Calculated properties

[r2SCAN+rVV10] amorphous Si–B–Al–Ge–O (16.9 at.% Si, 10.5 at.% B, 5.8 at.% Al, 2.9 at.% Ge and 64 at.% O) (remark: a learned potential made the glass; this method failed its lab check; its conductivities tend to be low): κAF(100 K) = 0.382 W/m·K, κAF(150 K) = 0.521 W/m·K, κAF(200 K) = 0.616 W/m·K, κAF(250 K) = 0.686 W/m·K, κAF(400 K) = 0.810 W/m·K, κAF(500 K) = 0.857 W/m·K
[r2SCAN+rVV10] amorphous Zr–Y–O (28.8 at.% Zr, 5.5 at.% Y and 65.8 at.% O) (remark: a learned potential made the glass; this method failed its lab check; its conductivities tend to be low): κAF(600 K) = 1.20 W/m·K
[r2SCAN+rVV10] amorphous AsS (atomic ratio As:S = 24:76) (remark: a learned potential made the glass; this method failed its lab check; its conductivities tend to be low): κAF(100 K) = 0.146 W/m·K, κAF(150 K) = 0.157 W/m·K, κAF(200 K) = 0.163 W/m·K, κAF(250 K) = 0.166 W/m·K, κAF(400 K) = 0.169 W/m·K, κAF(500 K) = 0.170 W/m·K
[r2SCAN+rVV10] amorphous Ti–Nb–Ta–O (21.2 at.% Ti, 8.5 at.% Nb, 1.9 at.% Ta and 68.4 at.% O) (remark: a learned potential made the glass; this method failed its lab check; its conductivities tend to be low): κAF(600 K) = 1.19 W/m·K
[r2SCAN+rVV10] amorphous Sn–Ga–Zn–O (18.9 at.% Sn, 14.4 at.% Ga, 3.7 at.% Zn and 63 at.% O) (remark: a learned potential made the glass; this method failed its lab check; its conductivities tend to be low): κAF(100 K) = 0.441 W/m·K, κAF(150 K) = 0.593 W/m·K, κAF(200 K) = 0.698 W/m·K, κAF(250 K) = 0.772 W/m·K, κAF(400 K) = 0.888 W/m·K, κAF(500 K) = 0.923 W/m·K
[r2SCAN+rVV10] amorphous Si–La–Zr–P–O (23.6 at.% Si, 4.4 at.% La, 3.4 at.% Zr, 2.4 at.% P and 66.3 at.% O) (remark: a learned potential made the glass; this method failed its lab check; its conductivities tend to be low): κAF(600 K) = 0.812 W/m·K
[r2SCAN+rVV10] an amorphous solid of 20.0% Ge, 8.0% Se, 72.0% Te by atoms (remark: a learned potential made the glass; this method failed its lab check; its conductivities tend to be low): κAF(600 K) = 0.129 W/m·K
[r2SCAN+rVV10] amorphous Si87Ge13 oxide (remark: a learned potential made the glass; the cells have voids; this method failed its lab check; its conductivities tend to be low): κAF(100 K) = 0.450 W/m·K, κAF(150 K) = 0.611 W/m·K, κAF(200 K) = 0.719 W/m·K, κAF(250 K) = 0.796 W/m·K, κAF(400 K) = 0.933 W/m·K, κAF(500 K) = 0.983 W/m·K
[r2SCAN+rVV10] amorphous SbSe (atomic ratio Sb:Se = 44:56) (remark: a learned potential made the glass; this method failed its lab check; its conductivities tend to be low): κAF(600 K) = 0.177 W/m·K
[r2SCAN+rVV10] amorphous Ge5Si2Se3 (remark: a learned potential made the glass; this method failed its lab check; its conductivities tend to be low): κAF(600 K) = 0.267 W/m·K
[r2SCAN+rVV10] amorphous As19Se47Te34 (remark: a learned potential made the glass; this method failed its lab check; its conductivities tend to be low): κAF(600 K) = 0.138 W/m·K
[r2SCAN+rVV10] amorphous Ta–Zr–La–O (13.8 at.% Ta, 11.3 at.% Zr, 7.1 at.% La and 67.8 at.% O) (remark: a learned potential made the glass; this method failed its lab check; its conductivities tend to be low): κAF(600 K) = 0.936 W/m·K
[r2SCAN+rVV10] amorphous Hf–Al–O–N (28.2 at.% Hf, 12.1 at.% Al, 29.8 at.% O and 29.8 at.% N) (remark: a learned potential made the glass; this method failed its lab check; its conductivities tend to be low): κAF(100 K) = 0.351 W/m·K, κAF(150 K) = 0.495 W/m·K, κAF(200 K) = 0.613 W/m·K, κAF(250 K) = 0.704 W/m·K, κAF(400 K) = 0.860 W/m·K, κAF(500 K) = 0.911 W/m·K
[r2SCAN+rVV10] amorphous Sn–Si–Ga–O (23.7 at.% Sn, 7.1 at.% Si, 3 at.% Ga and 66.2 at.% O) (remark: a learned potential made the glass; this method failed its lab check; its conductivities tend to be low): κAF(600 K) = 0.751 W/m·K
[r2SCAN+rVV10] amorphous PSe (atomic ratio P:Se = 8:92) (remark: a learned potential made the glass; this method failed its lab check; its conductivities tend to be low): κAF(100 K) = 0.123 W/m·K, κAF(150 K) = 0.128 W/m·K, κAF(200 K) = 0.130 W/m·K, κAF(250 K) = 0.131 W/m·K, κAF(400 K) = 0.133 W/m·K, κAF(500 K) = 0.133 W/m·K
[r2SCAN+rVV10] amorphous Ti–Ta–Al–O (17.3 at.% Ti, 9.8 at.% Ta, 5.5 at.% Al and 67.4 at.% O) (remark: a learned potential made the glass; this method failed its lab check; its conductivities tend to be low): κAF(100 K) = 0.401 W/m·K, κAF(150 K) = 0.583 W/m·K, κAF(200 K) = 0.721 W/m·K, κAF(250 K) = 0.823 W/m·K, κAF(400 K) = 0.997 W/m·K, κAF(500 K) = 1.05 W/m·K